Computed values

[r2SCAN with HSE06 band edges] Ba2 Nb1 O6 Tm1 (Fm-3m, No. 225), europium at the thulium position (EuTm): non-4f unpaired-electron count for net charge +2 = 4, non-4f unpaired-electron count for net charge +1 = 5, non-4f unpaired-electron count for net charge 0 = 6, non-4f unpaired-electron count for net charge -1 = 7
[r2SCAN with HSE06 band edges] Mg6ZrO8 (Fm-3m), Dy on Zr's site (remark: further charges may be stable; The perfect crystal gains by a distortion that a defect or a carrier set off in another calculation, so it is probably unstable at 0 K, and these numbers are for the undistorted form): non-4f unpaired-electron count for net charge 0 = 1, non-4f unpaired-electron count for net charge -1 = 0.00
[r2SCAN with HSE06 band edges] DyPS4 (I41/acd), Dy vacancy, site 8a at 0 0.25 0.38 (remark: further charges may be stable): non-4f unpaired-electron count for net charge +1 = 0.00, non-4f unpaired-electron count for net charge -1 = 0.00, non-4f unpaired-electron count for net charge -2 = 1, non-4f unpaired-electron count for net charge -3 = 0.00
[r2SCAN with HSE06 band edges] Li3 Sb2 Sm1 (P-3m1, No. 164), samarium self-interstitial (Smᵢ) (remark: further charges may be stable): non-4f unpaired-electron count for net charge +2 = 1
[r2SCAN with HSE06 band edges] H3 N1 O6 Sr2 (P-62m, No. 189), promethium at the strontium position (PmSr) (remark: further charges may be stable): non-4f unpaired-electron count for net charge +1 = 0.00, non-4f unpaired-electron count for net charge 0 = 1
[r2SCAN with HSE06 band edges] K2LiAlP2 (Ibam), Tm on Li's site: non-4f unpaired-electron count for net charge +2 = 0.00, non-4f unpaired-electron count for net charge +1 = 1
[r2SCAN with HSE06 band edges] scheelite-type SrWO₄, neodymium at the strontium position (NdSr) (remark: further charges may be stable): non-4f unpaired-electron count for net charge +1 = 0.00, non-4f unpaired-electron count for net charge 0 = 1
[r2SCAN with HSE06 band edges] CaCuSb (P63/mmc), Nd on Ca's site: non-4f unpaired-electron count for net charge +1 = 0.00, non-4f unpaired-electron count for net charge 0 = 1